DFT results

At the r2SCAN level, CaYB12 (space group No. 123) shows a wavelength of the dip in reflectivity of 730 nm and a reflectance at the dip of 8 %.
At the r²SCAN+U+rVV10 level, dicesium chromium tetrachloride (Cs2CrCl4) (space group No. 139) shows a wavelength of the dip in reflectivity of 690 nm and a reflectance at the dip of 3 %.
According to r2SCAN, ScIr3 (space group No. 139) has a wavelength of the dip in reflectivity of 410 nm and a reflectance at the dip of 51 %.
At the r2SCAN level, Ti3VC2Sb2 (space group P3m1) shows a wavelength of the dip in reflectivity of 440 nm and a reflectance at the dip of 38 %.
According to r2SCAN, HfN (space group P63/mmc) has a wavelength of the dip in reflectivity of 520 nm and a reflectance at the dip of 27 %.
At the r2SCAN level, Sc6SbS5 (space group C2/m) shows a wavelength of the dip in reflectivity of 540 nm and a reflectance at the dip of 20 %.
According to r2SCAN, La2MgIr2 (space group Immm) has a wavelength of the dip in reflectivity of 490 nm and a reflectance at the dip of 44 %.
At the r2SCAN level, Th2RhB10 (space group No. 55) shows a wavelength of the dip in reflectivity of 540 nm and a reflectance at the dip of 34 %.